TlScSb$_2$O$_8$ (space group Cmmm, no. 65) by r2SCAN → mean electron effective mass 0.30 m_e